We ran r²SCAN on ClInSeSn (Cmcm) and found that its density-of-states mass of the electrons is 0.81 mₑ, its electron mass in the lightest direction is 0.33 mₑ, its electron mass in the heaviest direction is 0.39 mₑ, its electrons' distance to the next band at their edge is 0.20 eV, its density-of-states mass of the holes is 0.32 mₑ and its hole mass in the lightest direction is 0.11 mₑ.